- tetragonal BCuO$_2$ (I$\bar{4}$2d, No. 122), nitrogen incorporated on the oxygen sublattice: r2SCAN with HSE06 band edges relaxation energy E$_{rel}$ (hole capture, initial charge -1) 0.36 eV
- tetragonal AgBiCr$_2$O$_8$ (I$\bar{4}$, No. 82), vacancy on the chromium sublattice, Wyckoff position 2d (0, 0.5, 0.75): r2SCAN with HSE06 band edges (remark: By its imaginary polar vibration the perfect crystal would distort at 0 K, and these numbers are for the undistorted form) lattice relaxation energy for electron capture by the -5 charge state 0.33 eV, average vibrational quantum for electron capture by a centre of charge -5 37 meV, lower bound on the electron–phonon coupling strength (Huang–Rhys S) for electron capture at defect charge -5 9.0